DFT results

crystal, symmetry, method, remark, result
covellite CuS, P63/mmc, PBEsol, -, cell volume V 198.1 Å³; number of formula units Z 6; volume per atom 16.51 Å³
tetragonal ScSiCl, No. 129, r2SCAN+rVV10, -, volume of the unit cell (Z = 2) 110.4 Å³
LaTaO4, I41/a, PBE, -, unit cell volume 346.6 Å³; number of atoms in the cell 24
monoclinic ordered Ge0.8125Sn0.1875, No. 8, GFN1-xTB (tight binding), -, conventional cell volume 818.4 Å³; number of atoms in the cell 32
triclinic Bi4O7, No. 2, r2SCAN+rVV10, -, unit cell volume 338.6 Å³; number of atoms in the cell 22
WNb5, Cmmm, r2SCAN, -, conventional cell volume (Z = 2) 211.1 Å³
monoclinic Y4GePTe2, No. 10, r2SCAN, -, volume of the unit cell (8 atoms) 214.5 Å³
V3Cr3Pd2, R32, rev-vdW-DF2, doubtful, "volume of the unit cell (hexagonal axes, 24 atoms) 311.5 Å³"
orthorhombic CuInTe2, No. 31, r2SCAN+rVV10, -, volume of the conventional unit cell (Z = 2) 239.3 Å³
cubic SrSiS3, No. 221, r2SCAN, -, conventional cell volume (Z = 1) 100.8 Å³
rhombohedral Sn5C3Ge2, No. 160, LDA, -, "conventional cell volume (hexagonal axes, 30 atoms) 603.0 Å³"
YAl2GaN4, Pmm2, r2SCAN+rVV10, -, unit-cell volume (8 atoms) 97.94 Å³
orthorhombic In2AlN3, No. 36, r2SCAN+rVV10, -, unit-cell volume 325.4 Å³; number of formula units Z 4
Mg3CdPt4In4, P-43m, HISS, -, unit-cell volume 254.6 Å³; number of atoms in the cell 12; volume per atom 21.22 Å³
tetragonal BaZrN2, No. 129, r2SCAN, -, unit-cell volume 146.2 Å³; number of atoms in the cell 8
tetragonal ScMgMo, No. 129, r2SCAN, -, cell volume 121.9 Å³; number of formula units Z 2